## CrHg₅O₆ (#15)
r2SCAN+U results
energy above hull (E_hull): 0.0 meV per atom
ρ_calc: 8.75 g/cm³
E_form (SOC): -0.859 eV per atom
lab value: density 8.91 g/cm³ (wattersite)

## Pd₃Cs₂Se₄ (#69)
r2SCAN+rVV10 results
energy above hull (E_hull): 0.0 meV per atom
atomisation energy per atom: 3.71 eV per atom
ρ_calc: 5.89 g/cm³

## SrSb₂S₄ (#14)
r2SCAN+rVV10 results
energy above hull (E_hull): 0.0 meV per atom
atomisation energy per atom: 3.80 eV per atom
ρ_calc: 4.33 g/cm³
E_form (SOC): -0.959 eV per atom

## Zr₂HfMg₃N₆ (#12)
r²SCAN results
energy above hull (E_hull): 13 meV per atom
atomisation energy per atom: 5.92 eV per atom
ρ_calc: 6.30 g/cm³
E_form (SOC): -1.620 eV per atom

## NiNaRb₂F₆ (#139)
r2SCAN+U results
energy above hull (E_hull): 0.0 meV per atom

## Ti₄Nd₂O₁₁ (#15)
r²SCAN results
remark: 4f levels left out
energy above hull (E_hull): 0.0 meV per atom
ρ_calc: 5.22 g/cm³

## ordered Ag₂Se₀.₅S₀.₅ (#99)
r²SCAN results
energy above hull (E_hull): 16 meV per atom
atomisation energy per atom: 2.94 eV per atom
ρ_calc: 6.38 g/cm³
lab value: Ag2Se0.5S0.5 (aguilarite, P21/c): density 7.586 g/cm³ (298 K)

## In₂PoS₂ (#109)
r2SCAN+rVV10 results
energy above hull (E_hull): 24 meV per atom
atomisation energy per atom: 3.36 eV per atom
ρ_calc: 5.35 g/cm³
E_form (SOC): -0.559 eV per atom

## MnAgTlCl₅ (#2)
r2SCAN+U+rVV10 results
energy above hull (E_hull): 49 meV per atom
ρ_calc: 4.61 g/cm³
E_form (SOC): -1.067 eV per atom

## ordered Y₂Se₀.₅S₂.₅ (#71)
r2SCAN+rVV10 results
energy above hull (E_hull): 64 meV per atom
atomisation energy per atom: 5.87 eV per atom
ρ_calc: 4.03 g/cm³

## RbCr5O8 (C2/m)
r2SCAN+U results
energy above hull (E_hull): 11 meV per atom
ρ_calc: 4.96 g/cm³

## CuF₃ (copper trifluoride) (#182)
r²SCAN results
energy above hull (E_hull): 21 meV per atom
atomisation energy per atom: 3.27 eV per atom
ρ_calc: 4.79 g/cm³